MACE-MPA-0 (machine-learned potential) gives Pb2ZrHfO6 (I4mm) a conventional cell volume of 297.5 Å³, a number of formula units Z of 2 and a volume per atom of 14.88 Å³.
r2SCAN predicts that V2Mn4BeB2 (I4/mcm) has a unit cell volume (36 atoms) of 369.4 Å³ and a volume per atom of 10.26 Å³.
MACE-MPA-0 (machine-learned potential) predicts that Al1 Ga1 O6 Sc2 (R3) has a volume of the unit cell (hexagonal axes) of 315.2 Å³ and a number of formula units Z of 3.
r2SCAN predicts that A15 iron has a volume of the conventional unit cell (8 atoms) of 95.94 Å³.
PBEsol gives Al6 Lu1 Ti1 (P-6m2) a volume of the conventional unit cell of 133.7 Å³ and a number of atoms in the cell of 8.
MACE-MPA-0 (machine-learned potential) predicts that Fe3WSb4 (P2/m) has a cell volume V (8 atoms) of 149.3 Å³ and a volume per atom of 18.66 Å³.
MACE-MPA-0 (machine-learned potential) predicts that Cu2CdZnO4 (P4/mmm) has a unit cell volume of 86.72 Å³, a number of formula units Z of 1 and a volume per atom of 10.84 Å³.
PET-OMAD-S (machine-learned potential) gives Nb3VN4 (P3m1) a volume of the unit cell of 97.93 Å³ and a number of formula units Z of 1.
rev-vdW-DF2 predicts that Cd1 Cu2 Ge3 O6 (P4mm) has a unit cell volume (12 atoms) of 164.1 Å³.
PBEsol predicts that β-Y2NCl3 has a conventional cell volume of 533.5 Å³, a number of formula units Z of 4 and a volume per atom of 22.23 Å³.
HSE06 predicts that In1 O19 Ta7 (P-6c2) has a volume of the conventional unit cell of 661.0 Å³ and a number of formula units Z of 2.
PBE gives CrFePtNi (P4mm) a unit cell volume (Z = 1) of 50.46 Å³ and a volume per atom of 12.62 Å³.
PBEsol gives As6 B7 N1 (R3) a unit-cell volume (hexagonal axes, 42 atoms) of 512.3 Å³.
MACE-MPA-0 (machine-learned potential) gives AgSn4 (Ccce) a volume of the unit cell (Z = 4) of 528.6 Å³ and a volume per atom of 26.43 Å³.
r2SCAN+rVV10 predicts that Al5 Ni1 Rh4 (P4/mmm) has a cell volume (10 atoms) of 128.4 Å³ and a volume per atom of 12.84 Å³.
r2SCAN+rVV10 predicts that C16H13Br4N (P-1) has a unit cell volume (Z = 2) of 790.2 Å³ and a volume per atom of 11.62 Å³.
r2SCAN+rVV10 predicts that As1 Nd1 Se1 (P21/m) has a volume of the unit cell of 144.7 Å³ and a number of atoms in the cell of 6.
r2SCAN+U gives O6 Pb2 Tc1 V1 (Cc) a cell volume of 544.4 Å³ and a number of atoms in the cell of 40.
r2SCAN+rVV10 gives S1 Sb2 Te2 (P2/m) a unit cell volume (Z = 2) of 301.9 Å³.
PBEsol gives Bi4 Cd1 Mg1 Sn2 (I-4) a unit-cell volume of 598.1 Å³ and a number of formula units Z of 2.
MACE-MPA-0 (machine-learned potential) predicts that Au1 Cu2 In1 (P4/mmm) has a unit cell volume (4 atoms) of 63.48 Å³ and a volume per atom of 15.87 Å³.
PBE predicts that Al2 Os3 Th1 (P6/mmm) has a unit cell volume of 105.9 Å³, a number of atoms in the cell of 6 and a volume per atom of 17.65 Å³.
MS-PBEl gives As2 Se4 Sr1 (P1) a cell volume of 222.5 Å³, a number of atoms in the cell of 7 and a volume per atom of 31.79 Å³.
HSE06 predicts that TlGa3Al2N6 (P3m1) has a conventional cell volume of 142.5 Å³ and a number of formula units Z of 1.
PBEsol predicts that NaRaAgAs2 (F222) has a volume of the conventional unit cell of 494.1 Å³ and a number of formula units Z of 4.
r2SCAN gives Na6LiSe3F (P63mc) a unit cell volume of 477.6 Å³ and a number of formula units Z of 2.
PBEsol predicts that Hf1 Ni6 Zr1 (P63/mmc) has a unit cell volume of 200.3 Å³ and a number of formula units Z of 2.
PET-OMat-S+D3(BJ) (machine-learned potential) predicts that OsPSb (Pmn21) has a cell volume of 106.7 Å³ and a number of atoms in the cell of 6.
r2SCAN+U+rVV10 gives Fe1 I3 Tl1 (Pnma) a unit cell volume (Z = 4) of 674.2 Å³.
PBEsol gives Sn2 Ta5 W1 (P-4m2) a unit cell volume of 142.9 Å³ and a number of atoms in the cell of 8.
r2SCAN gives Ta3Zr2CN4 (P3m1) a cell volume of 114.9 Å³ and a number of formula units Z of 1.
r2SCAN gives Hf1 Pd2 Pt1 (P4/mmm) a conventional cell volume (4 atoms) of 63.48 Å³.